Task: estimate the r²SCAN+rVV10 with HSE06 band edges result for Mg on In's site in InGa2As3 [Cc] (in the growth that favours it most).
Answer: formation energy (EF = Eg/2) 0.37 eV

Q: What does r²SCAN with HSE06 band edges give for the point defect N_{Te} in MgCu₂SiTeSe₃ [Cm, no. 8] (in the growth that favours it most)?
A: The formation energy (EF = Eg/2) is 2.38 eV.

Q: What does r²SCAN with HSE06 band edges give for Al on Mg's site in La2MgGeO6 [R-3] (in the growth that favours it most) (remark: further charges may be stable)?
A: The formation energy (EF = Eg/2) is 0.16 eV.

Q: What does r²SCAN+rVV10 with HSE06 band edges give for the point defect Hᵢ in ZrCu₂Te₃ [C2/m, no. 12] (in the growth that favours it most)?
A: The formation energy (EF = Eg/2) is 1.50 eV.

Q: What does r²SCAN with HSE06 band edges give for the point defect Te_{As} in löllingite (FeAs₂) (in the growth that favours it most)?
A: The formation energy (EF = Eg/2) is 0.52 eV.

Task: estimate the r²SCAN+rVV10 with HSE06 band edges result for the point defect Va_{Rb} in RbBSe₃ [P2₁/c, no. 14] (in the growth that favours it most) (remark: further charges may be stable).
Answer: formation energy (EF = Eg/2) 0.14 eV

Task: estimate the r²SCAN+rVV10 with HSE06 band edges result for the point defect F_{Se} in ordered ZrSe₀.₅S₁.₅ [C2/m, no. 12] (in the growth that favours it most).
Answer: formation energy (EF = Eg/2) 0.16 eV

Task: estimate the r²SCAN with HSE06 band edges result for the point defect N_{Se} in La₂O₂Se [P-3m1, no. 164] (in the growth that favours it most).
Answer: formation energy (EF = Eg/2) 1.47 eV

Task: estimate the r²SCAN+rVV10 with HSE06 band edges result for the point defect N_{S} in TiHf₂S₆ [C2/m, no. 12] (site 4i at 0.03 0 0.29, in the growth that favours it most).
Answer: formation energy (EF = Eg/2) 1.15 eV

Task: estimate the r²SCAN with HSE06 band edges result for Mg on Ga's site in Ag2GaBS4 [I-4] (in the growth that favours it most).
Answer: formation energy (EF = Eg/2) -0.13 eV

Q: What does r²SCAN+rVV10 with HSE06 band edges give for Hf vacancy in Tl2HfSe3 [P21/m] (in the growth that favours it most) (remark: further charges may be stable)?
A: The formation energy (EF = Eg/2) is -0.47 eV.

Q: What does r²SCAN with HSE06 band edges give for N on S's site in Cu3AsS4 [Pmn21] (site 2a at 0 0.16 0.37, in the growth that favours it most) (remark: further charges may be stable)?
A: The formation energy (EF = Eg/2) is 3.00 eV.